Computed values

1. Ca₂TaTiO₆ (space group R3): MS-PBEl calculated band gap 0.00 eV
2. LiGdSe2 (space group R-3m): r2SCAN meta-GGA rms vibrational amplitude of lithium along a single axis at T = 0 K 0.122 Å, rms vibrational amplitude of gadolinium along a single axis at T = 0 K 0.036 Å, rms vibrational amplitude of selenium along a single axis at T = 0 K 0.043 Å
3. amorphous Si77Al15Na8 oxide: r²SCAN+rVV10 (remark: a learned potential made the glass; the cells have voids; this method failed its lab check; its conductivities tend to be low) harmonic (Allen-Feldman) thermal conductivity at 600 K 1.06 W m-1 K-1
4. Ca₄Au₃Ga (space group Pmm2): r2SCAN meta-GGA worst-axis ρ_0λ 30.6 ×10⁻¹⁶ Ω m²
5. TaW₄Ti (space group Cmm2): r2SCAN meta-GGA theoretical density 16.36 g/cc, mean NN distance 2.738 Å, cell parameter a 3.183 Å, cell length b 4.524 Å, c-axis length 13.59 Å, ⟨d⟩ from the Ti site to its 8 NNs 2.789 Å
6. VW₄Si₁₀ (space group Fmmm): DFT (PBEsol) ΔE_f -0.47 eV atom⁻¹
7. BrF₅ (bromine pentafluoride) (space group Cmc2₁): r²SCAN+rVV10 shifted to the HSE06 gap index of refraction along a at a wavelength of 589 nm 1.72, index of refraction along b at a wavelength of 589 nm 1.59, refractive index at 589 nm for light polarized along c 1.67
8. KV4O9 (space group Pc): r²SCAN+U ΔE_f -2.40 eV atom⁻¹
9. Ta(110) [Im3̄m] contact to Zn₂SiO₄(213̄1) [R3̄]: r²SCAN+rVV10 with HSE06 band edges (remark: this method failed a lab check: a barrier's change between two metals on one substrate) φ_Bn 0.49 eV, φ_Bp 4.36 eV
10. CsCuMnCl₅ (space group C2/c): r²SCAN+U+rVV10 mean atoms-in-molecules (AIM) charge on Cs 0.87 e, mean atoms-in-molecules (AIM) charge on Cu 0.98 e, mean atoms-in-molecules (AIM) charge on Mn 1.49 e, mean atoms-in-molecules (AIM) charge on Cl -0.67 e
11. Rb₃SiF₇ (space group P4/mbm): r2SCAN meta-GGA position of the strongest infrared absorption band 714 1/cm, intensity of the strongest IR band 1124 km/mol, infrared intensity sum 2580 km/mol, ω_LO,max 783 1/cm
12. LaS₂ (lanthanum disulfide) (space group P2₁/c), cell parameters taken from LaSe₂: r2SCAN meta-GGA mean NN distance 2.687 Å, average S-site bond length (first coordination sphere) 2.958 Å
13. 1L-ZrSe₂ in contact with Td-WTe₂: r²SCAN+rVV10 W_ad (unrelaxed) 0.262 J/m^2, interlayer spacing at the contact 3.391 Å, WF of the contact 4.515 eV, ΔE_vac on adding the sheet 0.666 eV
14. CaRu₂O₆ (space group P3̄1m): r2SCAN meta-GGA magnetic moment 0.00 μB per atom
15. BaHf₃N₄ (space group P6₃/mmc), (0001) surface: r2SCAN meta-GGA surface energy 0.62 J/m^2
16. WAl₅ (space group P6₃22): r²SCAN-L density of electronic states g(E) within roughly 0.4 eV on either side of the Fermi level 0.187 states/eV per atom